First-principles data

With r2SCAN, we obtain for a HoAu2(101) slab in I4/mmm (terminated by Au over Ho) a mean tensile surface stress (τ11 + τ22)/2 of 0.3 N/m. With r2SCAN, we obtain for a Sr3AlHO4(100) slab in I4/mcm (terminated by Sr over 2 O) (remark: The ionisation energy lies outside the usual range, so it may be wrong; The electron affinity lies outside the usual range, so it may be wrong) a mean tensile surface stress (τ11 + τ22)/2 of 0.6 N/m. With r2SCAN, we obtain for a double perovskite La2ZnRhO6(010) slab (terminated by 2 O over La) a mean tensile surface stress (τ11 + τ22)/2 of 0.4 N/m. Calculations on a Heusler Co2VGa(110) slab (terminated by Co2VGa over Co2VGa) with r2SCAN yield a mean tensile surface stress (τ11 + τ22)/2 of 2.6 N/m. Calculations on the (100) surface of Ba2CoWO6 in Fm-3m (ending in half a plane of Ba over O) with r2SCAN+U yield a mean tensile surface stress (τ11 + τ22)/2 of 2.4 N/m. With r2SCAN+rVV10, we obtain for a SiSeS(010) slab in Ima2 (terminated by Se over S) a mean tensile surface stress (τ11 + τ22)/2 of 0.0 N/m. With r2SCAN+rVV10, we obtain for the (010) surface of C16H17ClO2Sn in Cc (ending in H over H (out of HC), C2Cl (out of HC4Cl), H (out of H2C), C (out of HC2), HC, HC, HC (out of HC2), HC (out of H2C), O, H, HC2 (out of HC4Cl), H3C, C (out of HC), H and Sn) a mean tensile surface stress (τ11 + τ22)/2 of 0.1 N/m. With r2SCAN, we obtain for a Ru2Pt3(10-11) slab in R-3m (terminated by Pt over Ru, Pt and Ru) a mean tensile surface stress (τ11 + τ22)/2 of 3.0 N/m. Calculations on a HfGe(110) slab in Fm-3m (terminated by HfGe over HfGe) with r2SCAN yield a mean tensile surface stress (τ11 + τ22)/2 of 1.8 N/m. With r2SCAN, we obtain for the (11-2) surface of ScTi5N4 in C2/m (ending in ScTi5N4 over ScTi5N4) a mean tensile surface stress (τ11 + τ22)/2 of 2.8 N/m. With r2SCAN, we obtain for a Cd2GeAs4(001) slab in Pnma (terminated by 2 As over 2 Cd) a mean tensile surface stress (τ11 + τ22)/2 of 0.3 N/m. Calculations on a Pd5SnAs(001) slab in P4/mmm (terminated by half a plane of As over 2 Pd) with r2SCAN yield a mean tensile surface stress (τ11 + τ22)/2 of 1.5 N/m.